AuSnSb (P213), (001)-oriented surface, 6.6-Å-thick slab by r2SCAN+SOC → theoretical VBM–CBM gap 0.00 eV
Rb2PdO2 (Immm) by HSE06 → theoretical VBM–CBM gap 3.01 eV